Calculated properties

MgNi2Cu3 (space group P6/mmm)
functional: r2SCAN meta-GGA
remark: metallic, and in good metals electrons carry most of the heat
bulk over shear modulus: 2.10
longitudinal sound speed: 5.63 km/s
transverse sound speed: 3.04 km/s
mean sound speed: 3.39 km/s
Debye temperature: 429 K
minimum lattice thermal conductivity: 1.2 W/(m K)

V3FeRu4 (space group R-3m)
functional: r2SCAN meta-GGA
mean Bader basin volume (V): 9.1 Å³
mean Bader basin volume (Fe): 10.6 Å³
mean Bader basin volume (Ru): 17.1 Å³

Cr(110)/1L ZrSe3 contact
functional: r2SCAN+rVV10
remark: the sheet didn't stay whole
unrelaxed work of separation: 4.37 J/m²
spacing: 2.01 Å
work function of the contact: 4.94 eV
change of vacuum level on adding the sheet: 0.525 eV

BaSnSe2F (space group P4/nmm)
functional: r2SCAN+rVV10
mean Bader charge (Ba): 1.57 e
mean Bader charge (Sn): 1.09 e
mean Bader charge (Se): -0.91 e
mean Bader charge (F): -0.85 e

Cs2Zn2AsSb (space group P-6m2)
functional: DFT (PBEsol)
bulk modulus: 29 GPa

chalcopyrite-type zinc silicon phosphide, Pt atom occupying a Si lattice site, 1 in 10
functional: r2SCAN+rVV10
substitution energy: 1.76 eV

lithium yttrium iodide (space group C2)
functional: r2SCAN+rVV10 shifted to the HSE06 gap
refractive index at long wavelengths: 2.03
electronic permittivity: 4.14
refractive index at 589 nm: 2.11
birefringence at long wavelengths: 0.015
birefringence at 589 nm: 0.019
Abbe number: 20

Cd2Sn2SbP3 (space group C2), Ni atom occupying a Sn lattice site, in the growth that favours it most
functional: r2SCAN+rVV10 with HSE06 band edges
formation energy with Fermi level in mid gap: 2.09 eV

Cr(SO4)2 (space group C2/m)
functional: r2SCAN meta-GGA
Curie temperature: 117 K
mean field temperature: 342 K
Curie Weiss temperature: 342 K
magnon bandwidth: 177 meV

Pt3Cu4 (space group R3)
functional: r2SCAN meta-GGA
resistivity times mean free path along worst axis: 12.5 ×10⁻¹⁶ Ω m²

Ti3Rh2In3 (space group P-62m)
functional: r2SCAN meta-GGA
field gradient Vzz (In): -8.98 ×10²¹ V/m²
field gradient's asymmetry (In): 0.49
quadrupole coupling size (In): 168 MHz
highest NQR line (In): 27.4 MHz

LaBi3Ni4O12 (space group P1)
functional: HSE06 hybrid DFT
calculated least direct gap: 1.77 eV
calculated band gap with spin-orbit coupling: 1.62 eV

Sc2AgSn3 (space group C2/c)
functional: r2SCAN meta-GGA
interband ε2 (3 eV): 16
interband ε2 (5 eV): 7.5

ZrMn4Ga8 (space group I4/mmm)
functional: r2SCAN meta-GGA
formation energy: -0.23 eV per atom

GdO2 (space group C2/m)
functional: r2SCAN and HSE06
highest polar longitudinal frequency: 573 cm-1

C10H18O10Sr (space group P-1)
functional: HSE06 hybrid DFT
calculated layer band gap: 5.98 eV

NbNi2 (space group Fd-3m)
functional: SG4
lowest optical phonon at the zone centre (negative if imaginary): 90.11 cm⁻¹

Y3ScO6 (space group R-3), negative charge carriers (e⁻)
functional: HSE06 with spin–orbit coupling
Seebeck coefficient at 900 K (doping 1e+18 per cm³): -587 μV/K
Seebeck coefficient at 900 K (doping 1e+19 per cm³): -391 μV/K
Seebeck coefficient at 900 K (doping 1e+20 per cm³): -212 μV/K
Seebeck coefficient at 900 K (doping 1e+21 per cm³): -115 μV/K

TiPd4Pt3 (space group Immm)
functional: r2SCAN meta-GGA
plasma frequency: 4.07 eV
rms Fermi velocity: 3.63 ×10⁵ m/s
resistivity times mean free path: 12.9 ×10⁻¹⁶ Ω m²
lowest plasma frequency: 3.06 eV
highest plasma frequency: 4.52 eV
resistivity times mean free path along best axis: 10.5 ×10⁻¹⁶ Ω m²

ZrTa2Rh (space group P4mm)
functional: r2SCAN meta-GGA
shear modulus: 61.0 GPa
Young's modulus: 165 GPa
Poisson ratio: 0.35
density: 13 g/cm³
hydrostatic bulk modulus: 186 GPa
universal anisotropy index: 0.82

Y0.25Gd0.75TiO3 (space group Pnma), randomly mixed alloy
functional: r2SCAN+U
mixing energy: 0.5 meV/atom
interaction parameter: 0.012 eV per shared site
net spin moment: 0.85 μB/atom
density: 6.64 g/cm³
volume above Vegard's law: 0.0 %

La3CTe2 (space group C2/c)
functional: HSE06 hybrid DFT
calculated band gap: 0.00 eV

SnGe6Te8 (space group R-3)
functional: r2SCAN+rVV10
exfoliation energy: 19.2 meV/Å²
exfoliation energy: 105 meV/atom
layer ionisation energy: 5.20 eV

Ca3TeSe2 (space group P-3m1)
functional: r2SCAN+rVV10 and r2SCAN
electron Frohlich coupling: 1.27
electron polaron binding: 40 meV
electron polaron mass: 0.50 m_e
hole Frohlich coupling: 1.53
hole polaron binding: 49 meV
hole polaron mass: 0.88 m_e